## tetragonal Cu2ScO4 [No. 88]
r2SCAN results
volume V at T = 300 K: 9.99 A^3/atom
crystal density (300 K): 5.60 g/cm3
B_static: 186 GPa
modulus of hydrostatic compression at a temperature of 0 K: 180 GPa
modulus of hydrostatic compression at a temperature of 300 K: 177 GPa
isobaric heat capacity at 300 K: 134.4 J/(mol K)

## hexagonal VSn [No. 191]
PBEsol+DMFT results
linear specific heat coefficient γ: 7.540 mJ/(mol K²)